First-principles data

According to HSE06, GeAsSe (space group C2/m) has a calculated band gap of 1.07 eV. According to r²SCAN, Mn2Ir6B (space group Fm-3m) has a wavelength (dip in reflectance) of 530 nm and a reflectance (dip in reflectance) of 56 %.